Simulation summary

Formula, Space group, Theory, Remark, Result
BiMoO₄F, No. 14, r2SCAN, -, stiffness coefficient c44 23.1 GPa; stiffness coefficient c55 34.7 GPa; stiffness coefficient c66 30.3 GPa; stiffness coefficient c15 0.8 GPa; stiffness coefficient c25 6.9 GPa; stiffness coefficient c35 -2.2 GPa
Y₂NiSn, No. 11, r2SCAN, -, stiffness coefficient c44 47.2 GPa; stiffness coefficient c55 35.4 GPa; stiffness coefficient c66 53.2 GPa; stiffness coefficient c15 6.1 GPa; stiffness coefficient c25 -5.7 GPa; stiffness coefficient c35 -3.3 GPa
BaCu₆P₂, No. 123, r2SCAN, -, stiffness coefficient c11 171 GPa; stiffness coefficient c12 10.6 GPa; stiffness coefficient c13 67.7 GPa; stiffness coefficient c33 117 GPa; stiffness coefficient c44 43.6 GPa; stiffness coefficient c66 10.1 GPa
AgBiS2, R-3m, r2SCAN+rVV10, elastically unstable, stiffness coefficient c11 57.7 GPa; stiffness coefficient c12 29.8 GPa; stiffness coefficient c13 49.3 GPa; stiffness coefficient c33 158 GPa; stiffness coefficient c44 -2.1 GPa; stiffness coefficient c14 2.5 GPa
SnP2N4, Cmm2, r2SCAN, -, stiffness coefficient c44 79.6 GPa; stiffness coefficient c55 85.4 GPa; stiffness coefficient c66 53.4 GPa
manganese selenophosphate, No. 12, r2SCAN+rVV10, -, stiffness coefficient c11 92.8 GPa; stiffness coefficient c12 29.0 GPa; stiffness coefficient c13 6.6 GPa; stiffness coefficient c22 93.2 GPa; stiffness coefficient c23 7.6 GPa; stiffness coefficient c33 32.9 GPa
NaI·2H₂O, No. 2, r2SCAN+rVV10, -, stiffness coefficient c44 6.2 GPa; stiffness coefficient c55 5.5 GPa; stiffness coefficient c66 10.0 GPa; stiffness coefficient c14 0.3 GPa; stiffness coefficient c15 0.5 GPa; stiffness coefficient c16 0.4 GPa
ordered Ba₀.₂₅Sr₀.₇₅S, No. 65, r2SCAN+rVV10, -, stiffness coefficient c11 94.0 GPa; stiffness coefficient c12 18.2 GPa; stiffness coefficient c13 44.6 GPa; stiffness coefficient c22 120 GPa; stiffness coefficient c23 18.2 GPa; stiffness coefficient c33 92.7 GPa
molybdenum mononitride, No. 221, r2SCAN, -, stiffness coefficient c11 748 GPa; stiffness coefficient c12 126 GPa; stiffness coefficient c44 158 GPa
C6H16Ag2Br4N2, P21/c, r2SCAN+rVV10, -, stiffness coefficient c44 7.5 GPa; stiffness coefficient c55 7.9 GPa; stiffness coefficient c66 6.3 GPa; stiffness coefficient c15 -2.8 GPa; stiffness coefficient c25 -3.4 GPa; stiffness coefficient c35 1.9 GPa
BiGeF₅, No. 1, r2SCAN, -, stiffness coefficient c45 -1.2 GPa; stiffness coefficient c46 -0.1 GPa; stiffness coefficient c56 3.3 GPa
Ca₂InTaO₆, No. 12, r2SCAN, -, stiffness coefficient c46 -0.6 GPa
MnC₄H₄O₄·4H₂O, No. 2, r2SCAN+U+rVV10, -, stiffness coefficient c44 15.4 GPa; stiffness coefficient c55 16.3 GPa; stiffness coefficient c66 15.5 GPa; stiffness coefficient c14 -9.4 GPa; stiffness coefficient c15 -11.8 GPa; stiffness coefficient c16 14.8 GPa
K₅ThF₉, No. 36, r2SCAN, -, stiffness coefficient c11 68.5 GPa; stiffness coefficient c12 24.2 GPa; stiffness coefficient c13 26.3 GPa; stiffness coefficient c22 61.9 GPa; stiffness coefficient c23 19.5 GPa; stiffness coefficient c33 34.4 GPa
AgZn3, Pmm2, r2SCAN, -, stiffness coefficient c44 49.1 GPa; stiffness coefficient c55 39.2 GPa; stiffness coefficient c66 53.2 GPa
Mo₂Ru₅AlB₂, No. 127, r2SCAN, -, stiffness coefficient c11 518 GPa; stiffness coefficient c12 185 GPa; stiffness coefficient c13 160 GPa; stiffness coefficient c33 592 GPa; stiffness coefficient c44 195 GPa; stiffness coefficient c66 181 GPa